Calculated properties

Within r²SCAN+rVV10, Y2MnCo [R3m] is found to have an energy above hull of 147 meV/atom, a cohesive energy of 4.25 eV/atom, a states at Fermi level of 0.48 per eV per atom, an unenhanced Sommerfeld coefficient of 4.56 mJ/(mol K²) and a density of 5.21 g/cm³.

Within DFT (r2SCAN), Y<sub>2</sub>GaS [R-3m, rhombohedral] is found to have an energy above hull of 67 meV/atom, a cohesive energy of 4.98 eV/atom, a states at Fermi level of 0.33 per eV per atom, an unenhanced Sommerfeld coefficient of 3.16 mJ/(mol K²) and a density of 4.98 g/cm³.

Within r²SCAN+U+rVV10, CsHgFe<sub>2</sub>Cl<sub>8</sub> [C2, monoclinic] is found to have an energy above hull of 95 meV/atom, a states at Fermi level of 0.47 per eV per atom, an unenhanced Sommerfeld coefficient of 13.3 mJ/(mol K²), a density of 3.47 g/cm³ and a formation energy with spin-orbit coupling of -1.175 eV/atom.

Within DFT (r2SCAN), CrMnPt6 [P4/mmm] is found to have an energy above hull of 4 meV/atom, a cohesive energy of 5.52 eV/atom, a states at Fermi level of 1.13 per eV per atom, an unenhanced Sommerfeld coefficient of 21.28 mJ/(mol K²), a density of 17.8 g/cm³ and a formation energy with spin-orbit coupling of -0.402 eV/atom.

Within DFT (r2SCAN), Co<sub>3</sub>Si [Pnma, orthorhombic] is found to have an energy above hull of 96 meV/atom, a cohesive energy of 4.86 eV/atom, a states at Fermi level of 0.60 per eV per atom, an unenhanced Sommerfeld coefficient of 5.72 mJ/(mol K²) and a density of 8.03 g/cm³.

CaIr12B6 [R-3m] was studied in DFT (r2SCAN), where its energy above hull equals 77 meV/atom, its cohesive energy equals 6.82 eV/atom, its states at Fermi level equals 0.67 per eV per atom, its unenhanced Sommerfeld coefficient equals 29.8 mJ/(mol K²), its density equals 16.32 g/cm³ and its formation energy with spin-orbit coupling equals -0.243 eV/atom.

Within DFT (r2SCAN), CrPd4Pt3 [Immm] is found to have an energy above hull of 0.0 meV/atom, a cohesive energy of 4.79 eV/atom, a states at Fermi level of 1.41 per eV per atom, an unenhanced Sommerfeld coefficient of 26.48 mJ/(mol K²), a density of 14.83 g/cm³ and a formation energy with spin-orbit coupling of -0.168 eV/atom.

Within DFT (r2SCAN), Mg2Ag2Ga [Cmc21] is found to have an energy above hull of 70 meV/atom, a cohesive energy of 2.51 eV/atom, a states at Fermi level of 0.24 per eV per atom, an unenhanced Sommerfeld coefficient of 2.80 mJ/(mol K²) and a density of 6.09 g/cm³.

LaGeSi [I-4m2, tetragonal] was studied in DFT (r2SCAN), where its energy above hull equals 27 meV/atom, its cohesive energy equals 4.87 eV/atom, its states at Fermi level equals 0.51 per eV per atom, its unenhanced Sommerfeld coefficient equals 3.60 mJ/(mol K²) and its density equals 5.77 g/cm³.

HfCu<sub>2</sub>Zn [P6<sub>3</sub>/mmc, hexagonal] was studied in DFT (r2SCAN), where its energy above hull equals 9 meV/atom, its cohesive energy equals 4.11 eV/atom, its states at Fermi level equals 0.46 per eV per atom, its unenhanced Sommerfeld coefficient equals 4.36 mJ/(mol K²), its density equals 10.43 g/cm³ and its formation energy with spin-orbit coupling equals -0.206 eV/atom.

Within DFT (r2SCAN), Y<sub>6</sub>IrS<sub>4</sub> [Cmcm, orthorhombic] is found to have an energy above hull of 0.0 meV/atom, a cohesive energy of 5.83 eV/atom, a states at Fermi level of 0.41 per eV per atom, an unenhanced Sommerfeld coefficient of 10.6 mJ/(mol K²), a density of 5.68 g/cm³ and a formation energy with spin-orbit coupling of -1.859 eV/atom.

La6PtGa2 [P-62m] was studied in DFT (r2SCAN), where its energy above hull equals 31 meV/atom, its cohesive energy equals 4.50 eV/atom, its states at Fermi level equals 0.67 per eV per atom, its unenhanced Sommerfeld coefficient equals 14.22 mJ/(mol K²), its density equals 7.28 g/cm³ and its formation energy with spin-orbit coupling equals -0.610 eV/atom.

Within DFT (r2SCAN), Ag<sub>2</sub>Au<sub>4</sub>Sn<sub>3</sub> [C2/m, monoclinic] is found to have an energy above hull of 88 meV/atom, a cohesive energy of 3.27 eV/atom, a states at Fermi level of 0.32 per eV per atom, an unenhanced Sommerfeld coefficient of 6.84 mJ/(mol K²), a density of 11.26 g/cm³ and a formation energy with spin-orbit coupling of -0.014 eV/atom.

YPu4O10 [I4/m] was studied in r²SCAN+U, where its energy above hull equals 9 meV/atom, its states at Fermi level equals 0.26 per eV per atom, its unenhanced Sommerfeld coefficient equals 9.2 mJ/(mol K²), its density equals 10.48 g/cm³ and its states at Fermi level with spin-orbit coupling equals 0.28 per eV per atom.

Ca2Au4Zn3 [Cmce] was studied in DFT (r2SCAN), where its energy above hull equals 6 meV/atom, its cohesive energy equals 3.06 eV/atom, its states at Fermi level equals 0.31 per eV per atom, its unenhanced Sommerfeld coefficient equals 6.66 mJ/(mol K²), its density equals 10.16 g/cm³ and its formation energy with spin-orbit coupling equals -0.594 eV/atom.

Within DFT (r2SCAN), HfZrTiNi<sub>4</sub>As<sub>4</sub> [Pm, monoclinic] is found to have an energy above hull of 14 meV/atom, a cohesive energy of 5.06 eV/atom, a states at Fermi level of 0.18 per eV per atom, an unenhanced Sommerfeld coefficient of 4.6 mJ/(mol K²), a density of 8.35 g/cm³ and a formation energy with spin-orbit coupling of -0.805 eV/atom.

CrAg<sub>3</sub>Au<sub>12</sub> [P4/mmm, tetragonal] was studied in DFT (r2SCAN), where its energy above hull equals 7 meV/atom, its cohesive energy equals 3.38 eV/atom, its states at Fermi level equals 0.29 per eV per atom, its unenhanced Sommerfeld coefficient equals 10.9 mJ/(mol K²), its density equals 16.4 g/cm³ and its formation energy with spin-orbit coupling equals -0.063 eV/atom.

Ca<sub>2</sub>Pd<sub>7</sub>InP<sub>3</sub> [I-4m2, tetragonal] was studied in DFT (r2SCAN), where its energy above hull equals 0.0 meV/atom, its cohesive energy equals 4.37 eV/atom, its states at Fermi level equals 0.41 per eV per atom, its unenhanced Sommerfeld coefficient equals 12.3 mJ/(mol K²) and its density equals 7.68 g/cm³.

Ca<sub>6</sub>RuSb<sub>2</sub> [P-62m, hexagonal] was studied in r²SCAN+rVV10, where its energy above hull equals 79 meV/atom, its cohesive energy equals 3.47 eV/atom, its states at Fermi level equals 0.33 per eV per atom, its unenhanced Sommerfeld coefficient equals 7.02 mJ/(mol K²), its density equals 3.76 g/cm³ and its formation energy with spin-orbit coupling equals -0.631 eV/atom.

FeCo<sub>2</sub>Ni<sub>5</sub> [Pbam, orthorhombic] was studied in DFT (r2SCAN), where its energy above hull equals 50 meV/atom, its cohesive energy equals 4.70 eV/atom, its states at Fermi level equals 0.86 per eV per atom, its unenhanced Sommerfeld coefficient equals 16.24 mJ/(mol K²) and its density equals 9.01 g/cm³.

LaAg<sub>2</sub>ZnF<sub>8</sub> [P-1, triclinic] was studied in DFT (r2SCAN), where its energy above hull equals 111 meV/atom, its cohesive energy equals 4.08 eV/atom, its states at Fermi level equals 0.56 per eV per atom, its unenhanced Sommerfeld coefficient equals 15.8 mJ/(mol K²) and its density equals 5.58 g/cm³.

Co<sub>3</sub>Ni<sub>5</sub> [Pmm2, orthorhombic] was studied in DFT (r2SCAN), where its energy above hull equals 33 meV/atom, its cohesive energy equals 4.67 eV/atom, its states at Fermi level equals 1.13 per eV per atom, its unenhanced Sommerfeld coefficient equals 21.20 mJ/(mol K²) and its density equals 9.23 g/cm³.

La<sub>2</sub>FeIr<sub>4</sub>P<sub>3</sub> [P-4m2, tetragonal] was studied in DFT (r2SCAN), where its energy above hull equals 49 meV/atom, its cohesive energy equals 6.10 eV/atom, its states at Fermi level equals 0.31 per eV per atom, its unenhanced Sommerfeld coefficient equals 7.3 mJ/(mol K²), its density equals 11.65 g/cm³ and its formation energy with spin-orbit coupling equals -0.972 eV/atom.

Zr3Co2Cu3 [P-62m] was studied in DFT (r2SCAN), where its energy above hull equals 116 meV/atom, its cohesive energy equals 4.91 eV/atom, its states at Fermi level equals 0.76 per eV per atom, its unenhanced Sommerfeld coefficient equals 14.40 mJ/(mol K²) and its density equals 7.71 g/cm³.

Eu5Mn2O12 [C2/m] was studied in DFT (r2SCAN), where its energy above hull equals 0.0 meV/atom, its cohesive energy equals 5.48 eV/atom, its states at Fermi level equals 0.45 per eV per atom, its unenhanced Sommerfeld coefficient equals 19.9 mJ/(mol K²) and its density equals 7.05 g/cm³.

Within DFT (r2SCAN), La5YMg4 [P4/mmm] is found to have an energy above hull of 18 meV/atom, a cohesive energy of 3.15 eV/atom, a states at Fermi level of 0.87 per eV per atom, an unenhanced Sommerfeld coefficient of 20.4 mJ/(mol K²) and a density of 4.49 g/cm³.

Within DFT (r2SCAN), HfNbCAs [P-6m2] is found to have an energy above hull of 12 meV/atom, a cohesive energy of 6.76 eV/atom, a states at Fermi level of 0.20 per eV per atom, an unenhanced Sommerfeld coefficient of 1.88 mJ/(mol K²), a density of 9.93 g/cm³ and a formation energy with spin-orbit coupling of -0.945 eV/atom.

Within r²SCAN+rVV10, Y<sub>6</sub>GeTe<sub>3</sub>S<sub>2</sub> [C2/m, monoclinic] is found to have an energy above hull of 17 meV/atom, a cohesive energy of 5.44 eV/atom, a states at Fermi level of 0.38 per eV per atom, an unenhanced Sommerfeld coefficient of 10.7 mJ/(mol K²), a density of 5.69 g/cm³ and a formation energy with spin-orbit coupling of -1.790 eV/atom.

La<sub>3</sub>Ag<sub>2</sub>Ga<sub>9</sub> [Immm, orthorhombic] was studied in DFT (r2SCAN), where its energy above hull equals 53 meV/atom, its cohesive energy equals 3.63 eV/atom, its states at Fermi level equals 0.35 per eV per atom, its unenhanced Sommerfeld coefficient equals 11.3 mJ/(mol K²) and its density equals 7.26 g/cm³.

Ba2CuSb3 [Fmmm] was studied in r²SCAN+rVV10, where its energy above hull equals 60 meV/atom, its cohesive energy equals 3.65 eV/atom, its states at Fermi level equals 0.30 per eV per atom, its unenhanced Sommerfeld coefficient equals 4.32 mJ/(mol K²), its density equals 5.96 g/cm³ and its formation energy with spin-orbit coupling equals -0.823 eV/atom.

Sr<sub>2</sub>NiPd<sub>2</sub> [Immm, orthorhombic] was studied in DFT (r2SCAN), where its energy above hull equals 87 meV/atom, its cohesive energy equals 3.69 eV/atom, its states at Fermi level equals 0.43 per eV per atom, its unenhanced Sommerfeld coefficient equals 5.10 mJ/(mol K²) and its density equals 6.59 g/cm³.

Ca2PdSi2 [C2/m] was studied in DFT (r2SCAN), where its energy above hull equals 25 meV/atom, its cohesive energy equals 4.24 eV/atom, its states at Fermi level equals 0.40 per eV per atom, its unenhanced Sommerfeld coefficient equals 4.65 mJ/(mol K²) and its density equals 3.87 g/cm³.